Mg4RhZn (space group I4/mcm) / r2SCAN / computed bandgap 0.00 eV
Mn2V3GaS8 (space group R-3m, #166) / r2SCAN (remark: not the ground state) / magnetic moment per atom 1.14 Bohr magnetons per atom
TiMo2RuN4 (space group P-3m1, #164), F_N (next to 3 Mo and 3 Ru), 1 out of 16 / rev-vdW-DF2 / DOS near EF (about ±0.4 eV) 0.540 states/eV per atom
Cu2Ag8In (space group C2/m, #12) / r2SCAN / absorption cross section per particle volume (C_abs/V) for a small sphere immersed in water, 400 to 700 nm 32 μm²/μm³ / absorption cross section per particle volume (C_abs/V) for a small sphere immersed in water, 700 to 1350 nm 0.71 μm²/μm³
HfWB2 (space group Amm2, #38) / rev-vdW-DF2 / volume 11.4 A^3/atom
CdFeSnO4 (space group Imma) / r2SCAN+U / worst-axis ρ0λ 738 ×10⁻¹⁶ Ω m²
Ba2TaO3N (space group Cmcm, #63) / r2SCAN + spin-orbit coupling / intrinsic a-axis conductivity per unit relaxation time (σa/τ) at T = 900 K 1.2e-06 ×10¹⁸ per Ω m s / undoped electrical conductivity over relaxation time along the b axis at 900 K 0.0026 ×10¹⁸ per Ω m s / ratio of c-axis electrical conductivity to relaxation time at 900 K without doping 0.0049 ×10¹⁸ per Ω m s
xenon dibromide (space group P4/m, #83) / r2SCAN+rVV10 / volume 42.2 A^3/atom
CaCu4In8 (space group I4/mmm, #139) / r2SCAN / Ca 3d PDOS at EF (states/eV/Ca atom) 0.26 / Cu 3d PDOS at EF (states/eV/Cu atom) 0.088 / In 5s PDOS at EF (states/eV/In atom) 0.12 / In 5p PDOS at EF (states/eV/In atom) 0.25
TaCuAl (space group Imma) / PBEsol / volume 14.2 A^3/atom
amorphous Sb27Te38Se35 / r2SCAN with HSE06's shift (remark: a learned potential made the glass; this method failed a lab check: Tauc gap, between like materials) / computed optical band gap (Tauc) 0.724 eV
LaScSi (space group I4/mmm, #139), neutral v_Si, Si-rich chemical potentials / r2SCAN / unrelaxed formation energy E_f 3.08 eV / ΔM_tot 1.2 μB